Computed values

tetragonal La₂Ni₄Ge₃As [No. 99]
functional: r2SCAN
density: 7.74 g/cm³

glassy FeWP (atomic ratio Fe:W:P = 75:7:18)
functional: r2SCAN
remark: a learned potential made the glass
density: 8.25 g/cm³

glassy NiTaZrP (atomic ratio Ni:Ta:Zr:P = 51:24:14:11)
functional: r2SCAN
remark: a learned potential made the glass
density: 10.5 g/cm³

tetragonal copper(II) chromite [No. 141]
functional: r2SCAN
density: 5.47 g/cm³
energy above competing phases: 8 meV/atom
cohesive energy: 5.12 eV/atom
experimental value: density = 5.4 g/cm³ (tetragonal spinel)

glassy FeScPC (atomic ratio Fe:Sc:P:C = 65:11:18:6)
functional: r2SCAN
remark: a learned potential made the glass
density: 6.20 g/cm³

Zn₁₇.₅Si₇.₈Sn₆.₃W₅.₆O₆₂.₇ glass
functional: r2SCAN+rVV10
remark: a learned potential made the glass
density: 5.459 g/cm³
Young's modulus: 84.063 GPa
mean coordination of the cations: 4.673
mean bond length: 1.920 Å
formation energy: -2.095 eV/atom

GeSbSe glass (atomic ratio Ge:Sb:Se = 6:24:70)
functional: r2SCAN+rVV10
remark: a learned potential made the glass
density: 4.83 g/cm³

Zr₁₆.₇La₈.₃Nb₈.₃O₆₆.₇ glass
functional: r2SCAN+rVV10
remark: a learned potential made the glass
density: 5.473 g/cm³
Young's modulus: 107 GPa
mean coordination of the cations: 6.51
mean bond length: 2.201 Å
formation energy: -3.50 eV/atom

SmAgAs2 [P4/nmm]
functional: r2SCAN
density: 8.01 g/cm³

triclinic Mg₅CdS₂Se₂Te₂ [No. 1]
functional: HSE06
density: 3.559 g/cm³
mean distance to the nearest neighbour: 2.541 Å
lattice constant a: 7.395 Å
lattice constant b: 7.396 Å
lattice constant c: 7.408 Å
mean distance from the Cd site to its 4 nearest neighbours: 2.665 Å

orthorhombic Sr₂SnC₃ [No. 55]
functional: r2SCAN+rVV10
density: 4.36 g/cm³
energy above competing phases: 85 meV/atom
cohesive energy: 5.38 eV/atom
states at Fermi level: 0.29 per eV per atom

Ba2Si(BF4)2F6 [C2/m]
functional: r2SCAN
density: 4.01 g/cm³
energy above competing phases: 5 meV/atom
cohesive energy: 5.40 eV/atom

Hf₁₆.₄Si₈.₇Nb₇.₁O₆₇.₈ glass
functional: r2SCAN+rVV10
remark: a learned potential made the glass
density: 6.242 g/cm³
Young's modulus: 109.532 GPa
mean coordination of the cations: 5.479
mean bond length: 1.974 Å
formation energy: -3.293 eV/atom

cubic copper [No. 225]
functional: r2SCAN
density: 9.23 g/cm³
energy above competing phases: 0 meV/atom
cohesive energy: 3.89 eV/atom
states at Fermi level: 0.28 per eV per atom
experimental value: density = 8.94 g/cm³ (ccp, 293 K), cohesive energy = 3.49 eV per atom (fcc)

tetragonal manganese monoxide [No. 119]
functional: r2SCAN+rVV10
density: 4.67 g/cm³
energy above competing phases: -53 meV/atom
cohesive energy: 5.09 eV/atom
experimental value: MnO (Fm-3m): density = 5.4 g/cm³ (given as specific gravity); MnO (rock-salt, Fm-3m): cohesive energy = 4.75 eV per atom

hexagonal Cr₃C₂N [No. 189]
functional: r2SCAN
density: 6.66 g/cm³
energy above competing phases: 117 meV/atom
cohesive energy: 5.25 eV/atom
states at Fermi level: 0.37 per eV per atom